Calculated properties

Q: What does optB88-vdW give for SrAgMnAs2 (I-4m2) (remark: another spin order may be lower)?
A: The total spin moment per formula unit is 3.99 μB.

Q: What does DFT (r2SCAN) give for Bi1 La12 Si6 (Im-3, no. 204)?
A: The total spin moment per formula unit is 2.79 μB.

Q: What does DFT-PBEsol give for Hg1 Mg3 Mn2 Te6 (P3m1, no. 156) (remark: not the ground state)?
A: The total spin moment per formula unit is 10.00 μB.

Task: estimate the r2SCAN+rVV10 result for antifluorite Na2S (Fm-3m).
Answer: total spin moment per formula unit 0.00 μB

Task: estimate the DFT (r2SCAN) result for Co2 Mn6 N1 (I4/mmm, no. 139).
Answer: total spin moment per formula unit 10.42 μB

Task: estimate the r2SCAN+U result for LiCrSi2O6 pyroxene (C2/c, no. 15) (remark: the magnetic order is undecided).
Answer: total spin moment per formula unit 0.00 μB

Q: What does r2SCAN+rVV10 give for Br4 Cl3 Mo2 Rb1 (C2, no. 5)?
A: The total spin moment per formula unit is 6.0 μB.

Q: What does vdW-DF give for Fe1 Mo1 O6 Pb2 (P4/mmm, no. 123) (remark: another spin order may be lower)?
A: The total spin moment per formula unit is 3.46 μB.

Task: estimate the DFT (r2SCAN) result for half-Heusler LuNiSb (F-43m).
Answer: total spin moment per formula unit 0.00 μB

Q: What does DFT (r2SCAN) give for Cu1 Ga2 Si2 (P63/mmc, no. 194)?
A: The total spin moment per formula unit is 0.00 μB.

Task: estimate the DFT (r2SCAN) result for Hf1 N3 Zr1 (Pbam, no. 55).
Answer: total spin moment per formula unit 0.00 μB

Task: estimate the DFT (r2SCAN) result for Ta2Fe3Ni (R-3m) (remark: another spin order may be lower).
Answer: total spin moment per formula unit 3.71 μB

Q: What does DFT (r2SCAN) give for La2 Mn1 Rh3 Sb4 (P-4m2, no. 115)?
A: The total spin moment per formula unit is 4.02 μB.

Q: What does DFT-PBE give for F2 K1 O2 P1 (P21/m, no. 11)?
A: The total spin moment per formula unit is 0.00 μB.

Task: estimate the r2SCAN+U result for F4 V1 (Ima2, no. 46).
Answer: total spin moment per formula unit 0.00 μB

Task: estimate the DFT (r2SCAN) result for Zr3Mo3SiC5 (P63mc).
Answer: total spin moment per formula unit 0.00 μB

Task: estimate the DFT (r2SCAN) result for Hf3Mo2N3 (I4/mmm).
Answer: total spin moment per formula unit 0.00 μB

Q: What does DFT-PBEsol give for O6 Ti2 W1 (C2, no. 5) (remark: another spin order may be lower)?
A: The total spin moment per formula unit is 1.24 μB.

Q: What does DFT (r2SCAN) give for La5Ge3F (I4/mcm)?
A: The total spin moment per formula unit is 1.82 μB.

Q: What does DFT (r2SCAN) give for Hg2AsCl2 (P21/c)?
A: The total spin moment per formula unit is 0.00 μB.

Task: estimate the TM result for Cr2Te2ClI (Pmm2).
Answer: total spin moment per formula unit 6.08 μB

Q: What does r2SCAN+rVV10 give for F1 O1 Ti1 (P21/c, no. 14) (remark: the magnetic order is undecided)?
A: The total spin moment per formula unit is 1.00 μB.

Task: estimate the DFT (r2SCAN) result for FeCoNi2Al4 (P4/mmm).
Answer: total spin moment per formula unit 0.01 μB

Q: What does optB86b-vdW give for Sb1 Te4 Y1 (Pm, no. 6)?
A: The total spin moment per formula unit is 0.00 μB.